Computed values

* Ag<sub>2</sub>BeSnSe<sub>4</sub> (I-42m): r2SCAN λ (r2SCAN, 0.1 holes/atom) 0.32, ω<sub>log</sub> (r2SCAN, 0.1 holes/atom) 9.8 meV, anisotropic T<sub>c</sub> at a doping of 0.1 holes per atom (r2SCAN) 0.0 K, superconducting T<sub>c</sub> at 0.1 holes/atom (r2SCAN) 0.0 K